Computed values

| compound | space group | functional | field gradient Vzz (Sn) [×10²¹ V/m²] | field gradient's asymmetry (Sn) |
|---|---|---|---|---|
| triclinic SrCdSn₂Cl₈ | P-1 | r2SCAN+rVV10 | -6.79 | 0.38 |